* Hg₂Zn₃S₄Te (Cm): DFT-PBEsol conventional cell volume 468.0 Å³, number of formula units Z 2
* FeZn₆Ga₆ (C2/m): DFT-PBEsol conventional cell volume (Z = 2) 393.3 Å³